Fe2MgO4 (Cmcm) | GW (G₀W₀@r2SCAN) | calculated energy band gap 2.05 eV
IrSrBa3 (Cc) | r2SCAN+rVV10 | elastic constant C44 8.4 GPa | elastic constant C55 8.3 GPa | elastic constant C66 4.2 GPa | elastic constant C15 2.1 GPa | elastic constant C25 0.7 GPa | elastic constant C35 2.6 GPa